{"formula": "GaN", "case": "complex of a fluorine interstitial and gallium-site aluminum", "xc": "HSE06", "remark": "Al_Ga–F_i can rearrange into a lower defect; shallow levels aren't counted", "highest stable charge [e]": 1, "lowest stable charge [e]": -1}
{"formula": "PbTe2", "sg": "Pa-3", "case": "electrons in the conduction band", "xc": "HSE06 + spin-orbit coupling", "Seebeck coefficient at 900 K (doping 1e+18 per cm³) [μV/K]": 74, "Seebeck coefficient at 900 K (doping 1e+19 per cm³) [μV/K]": 35, "Seebeck coefficient at 900 K (doping 1e+20 per cm³) [μV/K]": -201, "Seebeck coefficient at 900 K (doping 1e+21 per cm³) [μV/K]": -138}
{"formula": "CaCu5-type Pt5Sr", "xc": "r2SCAN", "permittivity at 633 nm (ε1)": -7.9, "permittivity at 633 nm (ε2)": 20}
{"formula": "ScP3O9", "sg": "Cc", "xc": "r2SCAN", "vibrational free energy (50 K) [meV/atom]": 100, "vibrational free energy (100 K) [meV/atom]": 98, "vibrational free energy (200 K) [meV/atom]": 91, "vibrational free energy (298 K) [meV/atom]": 78, "vibrational free energy (600 K) [meV/atom]": 8, "vibrational free energy (1000 K) [meV/atom]": -135}
{"formula": "CrTiN2", "sg": "R-3m", "xc": "r2SCAN", "formation energy [eV per atom]": -1.37}
{"formula": "Al2CaS4", "sg": "Fddd", "xc": "r2SCAN", "mean phonon frequency (Ca) [cm-1]": 138, "mean phonon frequency (Al) [cm-1]": 335, "mean phonon frequency (S) [cm-1]": 250}
{"formula": "C17H14ClN3O4", "sg": "C2/c", "xc": "r2SCAN+rVV10", "electron mass (at 6° from c) [m_e]": 3.4, "electron mass (at 6° from the normal to the bc plane) [m_e]": 5.4}
{"formula": "CdLiAsS4", "sg": "I-4", "xc": "r2SCAN+rVV10", "field gradient Vzz (As) [×10²¹ V/m²]": 0.62, "field gradient's asymmetry (As)": 0.00, "quadrupole coupling size (As) [MHz]": 4.64, "highest NQR line (As) [MHz]": 2.32, "field gradient Vzz (S) [×10²¹ V/m²]": 20.8, "field gradient's asymmetry (S)": 0.41}
{"formula": "Al3Co3WTa", "sg": "Pmm2", "xc": "AM05", "calculated band gap [eV]": 0.00}
{"formula": "RuTi6Sb2", "sg": "P-62m", "xc": "r2SCAN", "electrons per atom (filled shells, Ti 3d)": 3.0, "band centre from the Fermi level (filled shells, Ti 3d) [eV]": -1.52, "electrons per atom (filled shells, Ru 4d)": 7.3, "band centre from the Fermi level (filled shells, Ru 4d) [eV]": -2.88, "electrons per atom (filled shells, Sb 5s)": 1.5, "band centre from the Fermi level (filled shells, Sb 5s) [eV]": -10.47}
{"formula": "full-Heusler GaVRu2", "xc": "r2SCAN+rVV10", "density [g/cm³]": 10.14, "energy above competing phases [meV/atom]": -146, "cohesive energy [eV/atom]": 5.90, "states at Fermi level [per eV per atom]": 0.13}
{"formula": "ZnAuCa2", "sg": "P21/m", "xc": "r2SCAN", "calculated band gap [eV]": 0.00}